Computed values

formula	symmetry	theory	result
Ag₂FrBr₃	Cmcm	r2SCAN+rVV10	m*_DOS (electrons) 0.32 m₀; 300 K effective density of conduction-band states N_C 4.5e+18 cm^-3; energy separation between the two lowest conduction bands 1.86 eV; m_h* 2.5 m₀; m_h* (DOS) 2.7 m₀; effective density of states in the valence band at 300 K 1.1e+20 cm^-3
AgLi₅Se₃	C2/c	DFT-r2SCAN	m*_DOS (electrons) 0.27 m₀; 300 K effective density of conduction-band states N_C 3.4e+18 cm^-3; energy separation between the two lowest conduction bands 0.56 eV; m_h* 0.81 m₀; m_h* (DOS) 1.4 m₀; effective density of states in the valence band at 300 K 4.2e+19 cm^-3
Rb2FeF4	I4/mmm	r2SCAN+U	m*_DOS (electrons) 0.51 m₀; 300 K effective density of conduction-band states N_C 9e+18 cm^-3; CB1–CB2 separation within the CBM spin channel 0.48 eV; m_h* (DOS) 23 m₀; effective density of states in the valence band at 300 K 2.8e+21 cm^-3; valence-band separation E_v1 − E_v2 within the VBM spin channel 1.84 eV
WTlK₂Br₈	P-1	r2SCAN+U+rVV10	m*_DOS (electrons) 3.3 m₀; 300 K effective density of conduction-band states N_C 1.5e+20 cm^-3; CB1–CB2 separation within the CBM spin channel 0.56 eV; energy separation to the opposite-spin conduction band minimum 1.70 eV; m_h* 1.6 m₀; m_h* (DOS) 2.3 m₀
BaP₁₀	Cmc2₁	DFT-r2SCAN	m*_DOS (electrons) 3.8 m₀; 300 K effective density of conduction-band states N_C 1.8e+20 cm^-3; energy separation between the two lowest conduction bands 0.00 eV; m_h* 1.0 m₀; m_h* (DOS) 1.6 m₀; effective density of states in the valence band at 300 K 4.9e+19 cm^-3
Rb₂O₂ (rubidium peroxide)	Immm	DFT-r2SCAN	m*_DOS (electrons) 1.1 m₀; 300 K effective density of conduction-band states N_C 3e+19 cm^-3; energy separation between the two lowest conduction bands 1.44 eV; m_h* 3.0 m₀; m_h* (DOS) 2.9 m₀; effective density of states in the valence band at 300 K 1.2e+20 cm^-3
Rb₂SeBr₄	I4/mmm	r2SCAN+rVV10	m*_DOS (electrons) 3.1 m₀; 300 K effective density of conduction-band states N_C 1.4e+20 cm^-3; energy separation between the two lowest conduction bands 0.79 eV; m_h* 7.7 m₀; m_h* (DOS) 11 m₀; effective density of states in the valence band at 300 K 8.9e+20 cm^-3
SnBaNa₂S₄	I-42m	r2SCAN+rVV10	m*_DOS (electrons) 0.42 m₀; 300 K effective density of conduction-band states N_C 6.8e+18 cm^-3; energy separation between the two lowest conduction bands 0.85 eV; m_h* 1.5 m₀; m_h* (DOS) 1.6 m₀; effective density of states in the valence band at 300 K 5.3e+19 cm^-3